Simulation summary

Compound  Symmetry  Case  Functional  Remark  Result
α-tin(II) oxide  -  Li_{Sn} center, in the growth that favours it most  r2SCAN+rVV10 with HSE06 band edges  -  formation energy ΔEf with the Fermi level at the center of the bandgap 0.45 eV
monoclinic TiTaRh  C2/m  -  r²SCAN  -  worst-axis ρ0λ 15.9 ×10⁻¹⁶ Ω m²
amorphous Zn0.54Ge0.26W0.2O1.66  -  -  r2SCAN+rVV10  a learned potential made the glass  Cahill-Pohl minimum thermal conductivity at room temperature 0.74 W/mK; Cahill–Pohl κ_min in the high-temperature limit 0.79 W/mK; longitudinal speed of sound 3.87 km s⁻¹; transverse sound speed cT 2.04 km s⁻¹
cubic NaF(100) on a rhombohedral AgInO2(01-12) substrate  -  -  r2SCAN+rVV10 with HSE06 band edges  -  valence band discontinuity ΔEv (positive if higher in NaF) -3.71 eV; conduction band discontinuity ΔEc (positive if higher in NaF) 3.51 eV
Mg16ZnAl12  Cm  -  r²SCAN  -  worst-axis ρ0λ 20.3 ×10⁻¹⁶ Ω m²
tetragonal Zr8W  I4/mmm  +1% biaxial strain in the (001) plane, other dimensions held  HSE  -  computed VBM–CBM gap 0.00 eV
In3CrO6  R-3  -  r2SCAN+U shifted to the HSE06 gap  -  refractive index for 589 nm light polarised normal to the c axis 2.08; refractive index n in the crystallographic c direction at λ = 589 nm 2.05
SrPt2GaAl  I-4m2  -  MACE-MPA-0 (machine-learned potential)  -  average volume per atom 20.4 A^3/atom
LaIrGa2Al4  P4/mmm  -  r²SCAN  -  ε2 at 0.5 eV excluding the intraband (Drude) term 73; ε2 at 0.75 eV excluding the intraband (Drude) term 48; ε2 at 1 eV excluding the intraband (Drude) term 35; ε2 at 1.25 eV excluding the intraband (Drude) term 24; ε2 at 1.5 eV excluding the intraband (Drude) term 18; ε2 at 2 eV excluding the intraband (Drude) term 16
rhombohedral CrNiF6  R-3  -  SCAN+rVV10  -  magnetization M 0.00 Bohr magnetons per atom
monoclinic Ti3GeO8  P2/m  -  HSE  without LO-TO splitting  ω_max(Γ) 841 1/cm
tetragonal In4SbTe3  I4/mmm  -  r2SCAN+rVV10, with independent particles  -  extinction coefficient κ of the film at a wavelength of 248 nm 2.36; n (film, λ = 248 nm) 1.30
Ca2La2Pd15  R-3m  Pd migration by the vacancy mechanism, path: the easiest  r2SCAN on a learned potential's paths  -  activation energy for migration 1.22 eV
monoclinic Ag4GaAl8  Pm  -  r²SCAN  metallic, and in good metals electrons carry most of the heat  longitudinal wave speed cL 4.55 km s⁻¹; sound velocity vT (shear mode) 2.02 km s⁻¹; vm 2.28 km s⁻¹; ΘD 264 K; theoretical minimum κL 0.72 W/mK
MgCdTe2  Pm  -  HSE  -  computed Eg^dir 2.11 eV; computed band gap including spin-orbit coupling 1.84 eV; computed minimum direct band gap with spin-orbit coupling 1.84 eV
hexagonal SmCuPb  P6_3/mmc  -  r²SCAN  -  CIELAB lightness 73; colour parameter a* 3; CIELAB yellow-blue coordinate b* 8; C*ab 9